Simulation summary

DFT-r2SCAN predicts that Mg2GeSiN4 (#121) has a total magnetic moment of 0.00 μB per formula unit.
DFT-r2SCAN gives HgCr2Se3S (#44) a total magnetic moment of 6.00 μB per formula unit.
r2SCAN+D4 gives CuSO4 (P21/m) (remark: not the ground state) a total magnetic moment of 1.00 μB per formula unit.
DFT-PBEsol gives Sr3FeN3 (#176) (remark: not the ground state) a total magnetic moment of 2.09 μB per formula unit.
DFT-PBEsol predicts that FeB (#62) has a total magnetic moment of 1.11 μB per formula unit.
r2SCAN+U predicts that BaMnTaO5 (#12) (remark: the magnetic order is undecided) has a total magnetic moment of 2.0 μB per formula unit.
DFT-r2SCAN gives Gd3RuN4 (#47) a total magnetic moment of 20.39 μB per formula unit.
r2SCAN+rVV10 gives Mg2CdTe3 (#9) a total magnetic moment of 0.00 μB per formula unit.
DFT-r2SCAN predicts that Ca5Cu4S7 (#164) has a total magnetic moment of 0.00 μB per formula unit.
DFT-r2SCAN gives CuAuTlP2 (#63) a total magnetic moment of 0.00 μB per formula unit.
DFT-PBEsol predicts that Mn2CoNi (#119) (remark: doubtful; another spin order may be lower) has a total magnetic moment of 1.27 μB per formula unit.
DFT-HSE06 predicts that PuGa2 (#227) (remark: another spin order may be lower) has a total magnetic moment of 5.82 μB per formula unit.
DFT-PBE predicts that KCeNi2Sb2 (#164) has a total magnetic moment of 0.00 μB per formula unit.
LDA (VWN) predicts that CrFePt6 (#123) (remark: other calculations of this phase find no net moment) has a total magnetic moment of 7.11 μB per formula unit.
mBEEF gives Fe2Co4AlGaC2 (#139) (remark: another spin order may be lower) a total magnetic moment of 7.79 μB per formula unit.
DFT-r2SCAN gives Pd2V8O15 (#15) a total magnetic moment of 18.0 μB per formula unit.
DFT-r2SCAN predicts that Th2BeSi (R3m) (remark: the magnetic order is undecided) has a total magnetic moment of 0.11 μB per formula unit.
DFT-PBEsol gives Sc3MnRu2 (#123) (remark: other calculations of this phase find no net moment) a total magnetic moment of 3.07 μB per formula unit.
revPBE gives MnBr2 (#164) (remark: it relaxed far from the starting structure; in its own antiferromagnetic order) a total magnetic moment of 0.00 μB per formula unit.
DFT-r2SCAN gives CrNiAs (#216) a total magnetic moment of 3.05 μB per formula unit.
DFT-HSE06 gives LiCa2Zn2P3 (#194) a total magnetic moment of 0.00 μB per formula unit.
DFT-r2SCAN predicts that MoVTe4 (#187) has a total magnetic moment of 1.00 μB per formula unit.
DFT-r2SCAN gives Lu2Si2O7 (C2/m) a total magnetic moment of 0.00 μB per formula unit.
DFT-PBEsol gives BaN4 (#139) a total magnetic moment of 0.00 μB per formula unit.
DFT-r2SCAN predicts that Fe7Al3H2 (#65) has a total magnetic moment of 17.08 μB per formula unit.
r2SCAN+rVV10 gives InS (#139) a total magnetic moment of 0.00 μB per formula unit.
r2SCAN+rVV10 predicts that SrSc2Te4 (P2/m) has a total magnetic moment of 0.00 μB per formula unit.
DFT-r2SCAN gives TiAl3-type VPt3 a total magnetic moment of 0.00 μB per formula unit.
DFT-HSE06 gives Sr4Zr3TiO12 (#123) a total magnetic moment of 0.00 μB per formula unit.
DFT-r2SCAN gives Li2CuAlP2 (#115) a total magnetic moment of 0.00 μB per formula unit.
r2SCAN+rVV10 predicts that BeThN2 (R-3m) has a total magnetic moment of 0.00 μB per formula unit.
r2SCAN+rVV10 gives AcO (#160) a total magnetic moment of 0.0 μB per formula unit.